Computed values

| compound | space group | system | functional | lowest optical-branch frequency at the BZ center (negative for an imaginary mode) [cm-1] |
|---|---|---|---|---|
| Hf3Si2 | P4/mbm | -0.5% biaxial strain in the (001) plane | PET-OMat-S (machine-learned potential) | 98.29 |
| Al₂As₂GaInSb₂ | No. 6 | - | PBEsol | 38.23 |
| Ag₆CaSr₂ | No. 191 | - | PET-OMAD-S (machine-learned potential) | 45.45 |
| Si₅Sn | No. 156 | - | MACE-MPA-0 (machine-learned potential) | 73.59 |